| crystal | space group | method | result |
|---|---|---|---|
| tetragonal Cu$_2$HgI$_4$ | - | HISS | unit cell volume 471.7 Å³; number of formula units Z 2; volume per atom 33.69 Å³ |
| Ge$_4$S$_7$Se | R3m, #160 | PET-MAD-S 1.6 (machine-learned potential) | unit cell volume (hexagonal axes, 36 atoms) 716.2 Å³ |
| Mn$_3$FeZn$_{12}$ | Im$\bar{3}$m, #229 | MACE-MPA-0 (machine-learned potential) | unit-cell volume 446.5 Å³; number of atoms in the cell 32; volume per atom 13.95 Å³ |
| Tl$_3$PaTe$_4$ | I$\bar{4}$3m, #217 | r2SCAN+rVV10 | unit cell volume 566.4 Å³; number of atoms in the cell 16 |
| Sc$_5$Ru$_3$ | P6$_3$/mcm, #193 | PBEsol | unit cell volume (16 atoms) 292.5 Å³ |
| TmTaRu2 | Fm-3m | r2SCAN | volume of the unit cell 269.1 Å³; number of atoms in the cell 16 |
| ζ-Ti$_4$N$_3$ | - | r2SCAN | unit cell volume (hexagonal axes) 224.1 Å³; number of atoms in the cell 21; volume per atom 10.67 Å³ |
| GeSb2Te4 | R3m | r2SCAN+rVV10 | unit-cell volume (hexagonal axes, 21 atoms) 653.9 Å³ |
| Ti2TaNbB8 | Pmmm | SevenNet-0 (machine-learned potential) | unit cell volume (12 atoms) 107.0 Å³ |
| DyHg | Pm$\bar{3}$m, #221 | MACE-MPA-0 (machine-learned potential) | unit cell volume 51.55 Å³; number of formula units Z 1; volume per atom 25.77 Å³ |
| Co$_5$Si | P$\bar{3}$m1, #164 | MACE-MPA-0 (machine-learned potential) | unit-cell volume 65.19 Å³; number of atoms in the cell 6 |
| InAl$_4$AsSbP$_3$ | Cm, #8 | PBEsol | unit-cell volume 468.7 Å³; number of atoms in the cell 20; volume per atom 23.43 Å³ |
| InB$_3$N$_4$ | Imm2, #44 | PBE+D3(BJ) | unit cell volume 182.5 Å³; number of atoms in the cell 16; volume per atom 11.41 Å³ |
| L11 NiCu | R-3m | r2SCAN | unit-cell volume (hexagonal axes) 65.28 Å³; number of formula units Z 3 |
| Nb$_2$CuC | R$\bar{3}$m, #166 | PBEsol | unit cell volume (hexagonal axes) 163.3 Å³; number of atoms in the cell 12 |
| K$_2$LuScS$_4$ | P2/m, #10 | HSE06 | conventional cell volume 191.8 Å³; number of formula units Z 1 |
| MoPd$_2$Au$_2$ | P$\bar{3}$m1, #164 | PET-OMat-S (machine-learned potential) | cell volume 82.12 Å³; number of formula units Z 1; volume per atom 16.42 Å³ |
| orthorhombic PtSi | Pnma, #62 | SevenNet-l3i5 (machine-learned potential) | volume of the unit cell 123.1 Å³; number of atoms in the cell 8 |
| GaAlPN | P3m1, #156 | vdW-DF3-opt2 | cell volume V 62.81 Å³; number of formula units Z 1 |
| NaOsO$_3$ | R$\bar{3}$, #148 | r2SCAN+rVV10 | unit-cell volume (hexagonal axes) 369.3 Å³; number of atoms in the cell 30; volume per atom 12.31 Å³ |
| Be$_4$BCl$_3$F$_8$ | Amm2, #38 | r2SCAN | cell volume 537.3 Å³; number of atoms in the cell 32 |
| BaBi | Pm$\bar{3}$m, #221 | r2SCAN+rVV10 | unit cell volume (2 atoms) 78.40 Å³ |
| CoNi$_4$Cu | P4/mmm, #123 | r2SCAN | cell volume 63.96 Å³; number of formula units Z 1 |
| Cs$_2$GeAs$_2$ | Ibam, #72 | r2SCAN+rVV10 | unit cell volume (20 atoms) 724.0 Å³; volume per atom 36.20 Å³ |